Crystal; Symmetry; Theory; Narrowing of the HSE06 gap on aligning the spins [eV]; HSE06 gap with parallel spins [eV]
Ba2MnScO5; No. 26; HSE06 hybrid DFT; 1.22; 1.92
MgNi2(BO3)2; Pnnm; HSE06 hybrid DFT; 0.78; 4.47